DFT results

When the (010) surface of Ta6S (space group P-1) (ending in Ta over Ta and S) is calculated with r2SCAN, the work function is 3.80 eV.